First-principles data

When the La-Au-Al-Sn compound La2Au3Al4Sn (P-4m2) is calculated with r2SCAN meta-GGA, the average Bader volume of La is 22.9 Å^3, the average Bader volume of Au is 33.3 Å^3, the average Bader volume of Al is 9.8 Å^3 and the average Bader volume of Sn is 28.7 Å^3.
When the Zr-Zn-Ga compound ZrZnGa6 (Cmmm) is calculated with r2SCAN meta-GGA, the average Bader volume of Zr is 15.3 Å^3, the average Bader volume of Zn is 15.7 Å^3 and the average Bader volume of Ga is 18.0 Å^3.
When the Mg-Hf-Ni compound MgHf3Ni8 (R3m) is calculated with r2SCAN meta-GGA, the average Bader volume of Mg is 5.4 Å^3, the average Bader volume of Hf is 13.9 Å^3 and the average Bader volume of Ni is 13.9 Å^3.
We ran r2SCAN meta-GGA on pyrochlore ytterbium digermanate and found that its average Bader volume of Yb is 11.8 Å^3, its average Bader volume of Ge is 6.1 Å^3 and its average Bader volume of O is 11.8 Å^3.
We ran r2SCAN meta-GGA on the W-Os compound WOs3 (P6_3/mmc) and found that its average Bader volume of W is 12.3 Å^3 and its average Bader volume of Os is 15.2 Å^3.
We ran r2SCAN meta-GGA on AgGaCr2O8·2H2O (P-1) and found that its average Bader volume of Ag is 18.0 Å^3, its average Bader volume of Ga is 6.8 Å^3, its average Bader volume of Cr is 7.0 Å^3, its average Bader volume of O is 14.4 Å^3 and its average Bader volume of H is 1.5 Å^3.
When Ca2BiPtO6 (calcium bismuth platinum oxide) (P2_1/c) is calculated with r2SCAN meta-GGA, the average Bader volume of Ca is 11.7 Å^3, the average Bader volume of Bi is 15.3 Å^3, the average Bader volume of Pt is 12.6 Å^3 and the average Bader volume of O is 13.2 Å^3.